First-principles data

compound	space group	case	functional	remark	result
hexagonal DyNi₂Ga₃	P6/mmm	Al as a dilute alloying solute	DFT-r2SCAN	it replaces Ga; with a chemical potential of -0.51 eV for the replaced atom	dissolution energy from the elemental solute -0.75 eV
monoclinic Zn₃CoTe₅	Pm	-	r²SCAN+rVV10	the magnetic order is undecided	largest atom-resolved magnetic moment 0.60 μ_B; saturation magnetization 0.01 T; magnitude of the spin polarization at the Fermi level 8 %; magnetic energy difference ΔE = E_other − E_FM (lowest-energy other order) 1 meV per magnetic atom
hexagonal tungsten carbide (101̄0) on top of orthorhombic germanium selenide (100), fit 2	-	-	r²SCAN+rVV10 with HSE06 band edges	this method failed a lab check: a barrier's change between two metals on one substrate	Φ_Bn 0.935 eV; Φ_Bp 0.397 eV
Pd5S	P-1	-	DFT-r2SCAN	-	lattice parameter a 4.295 Å; unit cell dimension b 4.988 Å; lattice parameter c 5.357 Å; crystal density 10.49 g/cm3; mean distance to the closest neighbouring atom 2.447 Å; S–neighbour distance averaged over the 8 closest atoms 2.523 Å